Simulation summary

## C16H6Cl2N4 in P21/c, under 1 GPa
r²SCAN+D3(BJ) results
lowest optical phonon frequency at Γ (imaginary shown as negative): 20.18 cm⁻¹